First-principles data

- K₂Sc₂HfSe₆ (space group No. 12): r2SCAN+rVV10 shifted to the HSE06 gap refractive index n for 589 nm light polarised normal to (001) 2.42, a-axis refractive index at 589 nm 2.85, refractive index for 589 nm light polarised parallel to the b-axis 2.85
- Lu2V2O7 (space group P1): r2SCAN+U density ρ 6.11 g cm⁻³